DFT results

NdSb in P4/mmm by r2SCAN+rVV10 → DOS at EF with SOC 0.30 per eV per atom
B6Ta4Ti in Cmmm by DFT (r2SCAN) → DOS at EF with SOC 0.18 per eV per atom, SOC-corrected cohesive energy 7.47 eV atom⁻¹
MgPd4Sn2 in R-3m by DFT (r2SCAN) → DOS at EF with SOC 0.43 per eV per atom
EuMgPb2 in P4/mmm by DFT (r2SCAN) → DOS at EF with SOC 0.61 per eV per atom
Mo3Ta13 in Amm2 by DFT (r2SCAN) → DOS at EF with SOC 1.11 per eV per atom
Ba5Au6 in Cmmm by DFT (r2SCAN) → DOS at EF with SOC 0.59 per eV per atom
Mg3Pt4Sn in I4/mmm by DFT (r2SCAN) → DOS at EF with SOC 0.25 per eV per atom
FeSe4Ta in P2/m by r2SCAN+rVV10 → DOS at EF with SOC 0.22 per eV per atom
Mg2Co3Sn in R-3m by DFT (r2SCAN) → DOS at EF with SOC 0.39 per eV per atom
CuO5OsTl in C2/c by DFT (r2SCAN) → DOS at EF with SOC 0.11 per eV per atom
Hf3MgMn2 in P4/mmm by DFT (r2SCAN) → DOS at EF with SOC 0.30 per eV per atom, SOC-corrected cohesive energy 4.35 eV atom⁻¹
AuMn4Pd7 in P-1 by DFT (r2SCAN) → DOS at EF with SOC 0.44 per eV per atom
InNbTa2 in P4/mmm by DFT (r2SCAN) → DOS at EF with SOC 0.46 per eV per atom
Hf4N2SZn in P-6m2 by DFT (r2SCAN) → DOS at EF with SOC 0.28 per eV per atom, SOC-corrected cohesive energy 6.11 eV atom⁻¹
Ca2Ir2Si2C in C2/m by DFT (r2SCAN) → DOS at EF with SOC 0.50 per eV per atom, SOC-corrected cohesive energy 5.54 eV atom⁻¹
Cu2Ge4La3Pt2 in Immm by DFT (r2SCAN) → DOS at EF with SOC 0.65 per eV per atom